Computed values

orthorhombic WMoO₆ (space group Pmn2₁) | r2SCAN+rVV10 | unit cell volume: 196.1 Å³ | number of formula units Z: 2
triclinic C₁₈H₂₆N₄O₁₀S₂ (space group P-1) | r2SCAN+rVV10 | cell volume (60 atoms): 527.4 Å³ | volume per atom: 8.790 Å³
monoclinic MgCu₂SiS₂Te₂ (space group C2) | PET-OMAD-S (machine-learned potential) | volume of the unit cell (16 atoms): 357.1 Å³
Ga3PSe3 (space group Pmn21) | r2SCAN meta-GGA | conventional cell volume (Z = 2): 332.2 Å³
monoclinic Mn₆Fe₆CoNi₂ (space group Cm) | MEAM (force field) | unit-cell volume: 356.1 Å³ | number of formula units Z: 2
monoclinic Sr₂P₂Se₆ (space group P2₁/c) | r2SCAN+rVV10 | unit cell volume (Z = 2): 533.6 Å³
CsCuS4 (space group P-1) | r2SCAN+rVV10 | conventional cell volume: 310.8 Å³ | number of formula units Z: 2 | volume per atom: 25.90 Å³
rhombohedral yttrium selenide fluoride (space group R-3m) | DFT (PBEsol) | unit cell volume (hexagonal axes): 379.8 Å³ | number of formula units Z: 6 | volume per atom: 21.10 Å³
orthorhombic NbTaRuCo₅ (space group Pmm2) | LAK | unit cell volume: 102.6 Å³ | number of atoms in the cell: 8
monoclinic zirconium(IV) oxide | DFT (PBE) | unit-cell volume: 144.4 Å³ | number of formula units Z: 4 | volume per atom: 12.03 Å³
cubic HgTl (space group Pm-3m) | SG4 | unit-cell volume: 52.43 Å³ | number of atoms in the cell: 2
rhombohedral RhCo₂Al₄ (space group R-3m) | vdW-DF2 | unit-cell volume (hexagonal axes, 21 atoms): 307.0 Å³
antifluorite dilithium selenide | DFT (PBEsol) | unit cell volume (12 atoms): 210.4 Å³
cubic TlHgF₃ (space group Pm-3m) | DFT (PBE) | volume of the unit cell: 97.90 Å³ | number of atoms in the cell: 5
orthorhombic Rb₂CrSiTe₄ (space group I222) | r2SCAN meta-GGA | cell volume V: 562.7 Å³ | number of formula units Z: 2
monoclinic dimagnesium tricarbide (space group C2/m) | DFT (PBEsol) | cell volume: 107.8 Å³ | number of formula units Z: 2
monoclinic BaLaN₄ (space group C2) | r2SCAN meta-GGA | unit-cell volume: 195.7 Å³ | number of formula units Z: 2
orthorhombic CaGdTiTaO₇ (space group Imma) | r2SCAN meta-GGA | conventional cell volume (Z = 4): 546.0 Å³
monoclinic Ga₂AlN₃ (space group Cm) | DFT (PBE) | unit cell volume: 273.2 Å³ | number of atoms in the cell: 24
tetragonal ZrTi₅N₆ (space group P4/mmm) | HSE06 hybrid DFT | volume of the unit cell (12 atoms): 117.9 Å³
WReS4 (space group P-6m2) | rev-vdW-DF2 | volume of the conventional unit cell (Z = 1): 107.0 Å³
orthorhombic Th₂Pd₃Ge₄ (space group Cmcm) | r2SCAN meta-GGA | unit cell volume (36 atoms): 705.2 Å³
Cs2GeTe3 (space group C2/m) | HSE06 hybrid DFT | cell volume (24 atoms): 1159 Å³
Heusler Fe₂TiSn | r2SCAN meta-GGA | volume of the unit cell: 230.7 Å³ | number of formula units Z: 4